{"formula": "monoclinic AuTeI", "sg": "P2_1/c", "xc": "r2SCANh", "theoretical Eg^dir [eV]": 1.63, "lab value": "optical gap = 0.9 eV (approximate value, spectral reflectance)"}